When Pd3Zn in Pm-3m is calculated with MACE-MPA-0 (machine-learned potential), the lowest optical phonon at the zone centre (negative if imaginary) is 114.7 cm⁻¹.
When Zr2CoPtCu2Ga2 in P-4m2 is calculated with DFT-PBEsol, the lowest optical phonon at the zone centre (negative if imaginary) is 44.56 cm⁻¹.